First-principles data

Sn2S3Se (space group P-1) by HSE06+D3(BJ) => cell volume 273.9 Å³, number of formula units Z 2
Ge7Si3 (space group R3m, no. 160) by MACE-MPA-0 (machine-learned potential) => unit cell volume (hexagonal axes) 671.8 Å³, number of formula units Z 3
Ru3Ta (space group Pm-3m, no. 221) by LAK => volume of the conventional unit cell 60.58 Å³, number of formula units Z 1
FeB3 (space group P-6m2, no. 187) by DFT-r2SCAN => unit cell volume 29.52 Å³, number of formula units Z 1
Zr4InN2 (space group Cmcm) by DFT-r2SCAN => unit cell volume (Z = 4) 463.7 Å³
W4Cu2O13 (space group P1, no. 1) by DFT-r2SCAN => cell volume V (38 atoms) 492.1 Å³
HgZn2Te3 (space group Cc) by r2SCAN+rVV10 => unit cell volume (Z = 4) 722.2 Å³
Co3Ir3MoNb (space group Amm2, no. 38) by DFT-PBEsol => conventional cell volume (Z = 2) 209.6 Å³, volume per atom 13.10 Å³
SrHf7 (space group Pmm2) by DFT-PBEsol => conventional cell volume 185.0 Å³, number of atoms in the cell 8
Al2CuAg (space group P-6m2, no. 187) by DFT-PBEsol => cell volume (Z = 1) 58.99 Å³
TiBr2Cl2 (space group C2, no. 5) by DFT (LDA) => cell volume V 494.3 Å³, number of atoms in the cell 20, volume per atom 24.71 Å³
Mg6BiSbN (space group F-43m) by DFT-r2SCAN => conventional cell volume 713.6 Å³, number of formula units Z 4